Computed values

[r²SCAN] Cu₂MgLa₂ (space group P4/mbm): energy above hull = 0.0 meV/atom, cohesive energy = 3.65 eV/atom, states at Fermi level = 0.92 per eV per atom, unenhanced Sommerfeld coefficient = 10.90 mJ/(mol K²), density = 5.78 g/cm³
[r²SCAN] ScBiCa₂O₆ (space group P2₁/c): vibrational entropy (50 K) = 11 J/(mol K), vibrational entropy (100 K) = 47 J/(mol K), vibrational entropy (200 K) = 133 J/(mol K), vibrational entropy (298 K) = 206 J/(mol K), vibrational entropy (600 K) = 360 J/(mol K), vibrational entropy (1000 K) = 483 J/(mol K)
[r2SCAN+D4, harmonic, at constant volume] GaGeSe (space group R3̄m): harmonic heat capacity at 298 K by r2SCAN = 69.9 J/(mol K)
[PET-OMat, harmonic, on a structure that the potential relaxed and DFT didn't] Fe5Pd (space group P4/nmm): ratio of the lowest phonon gap's upper edge to its lower (1 if there is no gap) by a learned potential = 1, zero-point energy by a learned potential = 37.2 meV per atom, vibrational entropy at 298 K by a learned potential = 170.4 J/(mol K)
[r²SCAN] Pt₂LaCa₃ (space group Pmc2₁): energy above hull = 47 meV/atom, cohesive energy = 4.41 eV/atom, states at Fermi level = 0.70 per eV per atom, unenhanced Sommerfeld coefficient = 9.96 mJ/(mol K²), density = 6.68 g/cm³, formation energy with spin-orbit coupling = -0.796 eV/atom
[r2SCAN+U] Fe5O8 (space group C2/m): isochoric heat capacity (50 K) = 25 J/(mol K), isochoric heat capacity (100 K) = 87 J/(mol K), isochoric heat capacity (200 K) = 192 J/(mol K), isochoric heat capacity (298 K) = 247 J/(mol K), isochoric heat capacity (600 K) = 300 J/(mol K), isochoric heat capacity (1000 K) = 316 J/(mol K)
[r²SCAN] Zn₄Rh₅Co (space group P4/mmm): energy above hull = 4 meV/atom, cohesive energy = 4.13 eV/atom, states at Fermi level = 0.47 per eV per atom, unenhanced Sommerfeld coefficient = 11.1 mJ/(mol K²), density = 10.46 g/cm³
[r²SCAN] In₃PtPdSc₃ (space group P6̄): energy above hull = 0.0 meV/atom, cohesive energy = 4.50 eV/atom, states at Fermi level = 0.54 per eV per atom, unenhanced Sommerfeld coefficient = 10.16 mJ/(mol K²), density = 7.99 g/cm³, formation energy with spin-orbit coupling = -0.864 eV/atom